{"compound": "Pb2Ge2SSeTe2", "space_group": "Pm", "method": "rev-vdW-DF2", "volume of the conventional unit cell [Å³]": 228.8, "number of atoms in the cell": 8}
{"compound": "Ba5Sn2O9", "space_group": "I4/mmm", "method": "r²SCAN", "volume of the conventional unit cell (32 atoms) [Å³]": 548.8}
{"compound": "TaNbW2S8", "space_group": "Pmm2", "method": "DFT-LDA", "unit cell volume [Å³]": 213.6, "number of atoms in the cell": 12, "volume per atom [Å³]": 17.80}
{"compound": "Al5Si", "space_group": "P-62m", "method": "MACE-MPA-0 (machine-learned potential)", "unit cell volume (6 atoms) [Å³]": 95.20}
{"compound": "Ti2Ru3Al", "space_group": "P4/mmm", "method": "GGA-PBEsol", "unit cell volume [Å³]": 82.90, "number of formula units Z": 1}
{"compound": "K2PtCl6-type rubidium hexachlorotitanate", "method": "PET-OMAD-S (machine-learned potential)", "unit-cell volume (Z = 4) [Å³]": 971.6, "volume per atom [Å³]": 26.99}
{"compound": "TaWSi4", "space_group": "Cmmm", "method": "r²SCAN", "volume of the unit cell [Å³]": 167.4, "number of atoms in the cell": 12}
{"compound": "MoAlGe", "space_group": "P3_112", "method": "r²SCAN", "cell volume V [Å³]": 134.8, "number of formula units Z": 3, "volume per atom [Å³]": 14.98}
{"compound": "Ag2Cu4BiAsSe8", "space_group": "Amm2", "method": "HISS", "volume of the conventional unit cell [Å³]": 763.3, "number of formula units Z": 2, "volume per atom [Å³]": 23.85}
{"compound": "PbGeSi4", "space_group": "Imm2", "method": "PET-MAD-S 1.6 (machine-learned potential)", "cell volume (Z = 2) [Å³]": 283.9}
{"compound": "RbBiO3", "space_group": "Cmcm", "method": "r²SCAN+rVV10", "unit cell volume [Å³]": 319.0, "number of atoms in the cell": 20}
{"compound": "Sr2CoPd3Ga4", "space_group": "P-4m2", "method": "r²SCAN", "remark": "doubtful: it relaxed to a cell whose proportions differ from the given one's by over 8%", "conventional cell volume (10 atoms) [Å³]": 196.6, "volume per atom [Å³]": 19.66}
{"compound": "PdSn", "space_group": "Pnma", "method": "GGA-PBEsol", "unit cell volume (8 atoms) [Å³]": 151.6, "volume per atom [Å³]": 18.95}
{"compound": "TiSiN", "space_group": "I-4m2", "method": "r²SCAN", "volume of the conventional unit cell (12 atoms) [Å³]": 135.2}
{"compound": "La2ScAg", "space_group": "P4mm", "method": "GGA-PBEsol", "volume of the conventional unit cell (Z = 1) [Å³]": 106.6}
{"compound": "K3BeAlS4", "space_group": "C2", "method": "GGA-PBE", "unit cell volume [Å³]": 896.4, "number of formula units Z": 4}
{"compound": "La2FeAlO6", "space_group": "P4/mmm", "method": "PET-OMat-S (machine-learned potential)", "volume of the unit cell [Å³]": 113.3, "number of formula units Z": 1}
{"compound": "Cu2ThO4", "space_group": "I4_1/a", "method": "r²SCAN+U", "conventional cell volume (28 atoms) [Å³]": 333.8}
{"compound": "TiSi35C36", "space_group": "P3m1", "method": "HSE06+D3", "volume of the conventional unit cell [Å³]": 729.4, "number of formula units Z": 1}
{"compound": "L21 MnCo2Al", "method": "r²SCAN-L", "cell volume V (Z = 4) [Å³]": 181.9}
{"compound": "Sr2Mg4Pt2SnPb", "space_group": "Amm2", "method": "optB88-vdW", "unit cell volume [Å³]": 509.2, "number of atoms in the cell": 20}
{"compound": "SrVAlS4", "space_group": "P4/nbm", "method": "r²SCAN+D3(BJ)-ATM", "cell volume V (14 atoms) [Å³]": 331.3}
{"compound": "RbK2Li3Cu3(PO4)3", "space_group": "P1", "method": "HSE", "volume of the unit cell (24 atoms) [Å³]": 323.8}
{"compound": "TlAcS2", "space_group": "R-3m", "method": "r²SCAN+rVV10", "unit-cell volume (hexagonal axes, 12 atoms) [Å³]": 369.7}
{"compound": "C16H11IO", "space_group": "P1", "method": "rVV10", "volume of the unit cell [Å³]": 313.1, "number of formula units Z": 1}
{"compound": "BaFeSTe", "space_group": "Pmm2", "method": "GGA-PBE", "remark": "doubtful", "unit cell volume [Å³]": 227.2, "number of formula units Z": 2}
{"compound": "VPtS4", "space_group": "P2/m", "method": "PBE+D3(BJ)", "unit cell volume [Å³]": 104.1, "number of formula units Z": 1}
{"compound": "NaHgScBr6", "space_group": "P-31c", "method": "r²SCAN+rVV10", "unit cell volume (Z = 2) [Å³]": 531.7}
{"compound": "Hg2SSe", "space_group": "P6_3mc", "method": "PET-MAD-S 1.6 (machine-learned potential)", "unit-cell volume [Å³]": 223.6, "number of formula units Z": 2}
{"compound": "Ga3AlN4", "space_group": "Cm", "method": "GFN1-xTB (tight binding)", "cell volume V [Å³]": 204.9, "number of formula units Z": 2}
{"compound": "BaAuSe2", "space_group": "P4mm", "method": "r²SCAN+rVV10", "unit-cell volume [Å³]": 113.5, "number of formula units Z": 1}
{"compound": "C6H10O3", "space_group": "P-1", "method": "r²SCAN+rVV10", "volume of the conventional unit cell [Å³]": 306.3, "number of formula units Z": 2, "volume per atom [Å³]": 8.060}